rhombohedral Ni4KSb2 (space group R-3m), compare: mixture
functional: PBE against the same mixture
ΔE_PBE vs. competing-phase mixture: -22 meV atom⁻¹

hexagonal AlPt3Sc3Si2 (space group P-62m), compare: mixture
functional: PBE against the same mixture
ΔE_PBE vs. competing-phase mixture: 14 meV atom⁻¹

cubic IrMo6Si (space group Pm-3), compare: mixture
functional: PBE against the same mixture
ΔE_PBE vs. competing-phase mixture: 24 meV atom⁻¹

monoclinic Hg3Tl2Se4 (space group C2/c), compare: mixture
functional: PBE against the same mixture
ΔE_PBE vs. competing-phase mixture: -21 meV atom⁻¹

cubic HgTlF3 (space group Pm-3m), compare: mixture
functional: PBE against the same mixture
ΔE_PBE vs. competing-phase mixture: 34 meV atom⁻¹

tetragonal PdHf2H2 (space group I4/mmm), compare: mixture
functional: PBE against the same mixture
ΔE_PBE vs. competing-phase mixture: 33 meV atom⁻¹